Calculated properties

Task: estimate the HSE06 result for Li2AlGaTe4 (Pc).
Answer: unit cell volume 478.9 Å³, number of atoms in the cell 16 and volume per atom 29.93 Å³

Task: estimate the r2SCAN result for CdIr2Te4 (Fd-3m, no. 227).
Answer: unit cell volume 1504 Å³ and number of formula units Z 8

Q: What does PET-MAD-S 1.6 (machine-learned potential) give for BaYPd2Ga2 (P-3m1, no. 164)?
A: The cell volume is 140.2 Å³ and the number of atoms in the cell is 6.

Q: What does SevenNet-0 (machine-learned potential) give for Ag4Cl3Br (I-42m, no. 121)?
A: The volume of the unit cell is 459.2 Å³ and the number of formula units Z is 2.

Task: estimate the r2SCAN result for Co4Ni15Ge (P4/mmm, no. 123).
Answer: unit cell volume (20 atoms) 214.8 Å³

Task: estimate the r2SCAN+rVV10 result for KHgBrF2 (P21/m).
Answer: cell volume 225.2 Å³ and number of formula units Z 2

Q: What does r2SCAN give for V3Ni4Pt4 (Immm, no. 71)?
A: The unit-cell volume is 283.6 Å³, the number of atoms in the cell is 22 and the volume per atom is 12.89 Å³.

Q: What does PBEsol give for HfZr2TiO8 (Cm, no. 8)?
A: The unit cell volume (24 atoms) is 321.4 Å³.

Q: What does GFN1-xTB (tight binding) give for titanium(IV) sulfide (TiS2) (Pbca, no. 61)?
A: The cell volume V is 398.8 Å³ and the number of formula units Z is 8.

Q: What does r2SCAN give for CaAg4MgO4 (P-3m1, no. 164)?
A: The unit cell volume (Z = 8) is 1052 Å³.

Task: estimate the PET-OMat-S (machine-learned potential) result for Pb2SnSTe2 (Cm, no. 8).
Answer: cell volume 382.1 Å³ and number of atoms in the cell 12

Q: What does r2SCAN give for palmierite-type Ba3Nb2O8?
A: The conventional cell volume (hexagonal axes) is 679.0 Å³ and the number of atoms in the cell is 39.

Q: What does PBE+D3(BJ) give for RbAgBr2 (P-3m1)?
A: The volume of the unit cell is 124.4 Å³, the number of formula units Z is 1 and the volume per atom is 31.11 Å³.

Q: What does r2SCAN+rVV10 give for In2GeSe (P21/m, no. 11)?
A: The volume of the unit cell is 218.4 Å³, the number of formula units Z is 2 and the volume per atom is 27.30 Å³.

Task: estimate the r2SCAN result for Li4IrO4 (C2/m, no. 12).
Answer: volume of the conventional unit cell 202.5 Å³ and number of formula units Z 2

Task: estimate the r2SCAN result for Ag10Tc(PO4)4F (I-4).
Answer: conventional cell volume 884.5 Å³ and number of atoms in the cell 64